First-principles data

hexagonal H3MnRb [P6_3/mmc]
functional: r2SCAN
energy above the hull (EAH): 21 meV per atom
cohesive energy per atom: 2.37 eV atom⁻¹
density: 2.91 g/cm3

TlNpO(PO4) [C2/c]
functional: r2SCAN+U
energy above the hull (EAH): 49 meV per atom
density: 7.18 g/cm3

monoclinic CdCl3Li [P2_1/m]
functional: r2SCAN+rVV10
energy above the hull (EAH): 19 meV per atom
cohesive energy per atom: 3.07 eV atom⁻¹
density: 3.42 g/cm3

monoclinic Bi3S6Y [P2_1/m]
functional: r2SCAN+rVV10
energy above the hull (EAH): 19 meV per atom
cohesive energy per atom: 3.97 eV atom⁻¹
density: 6.02 g/cm3
heat of formation with spin-orbit effects included: -0.835 eV atom⁻¹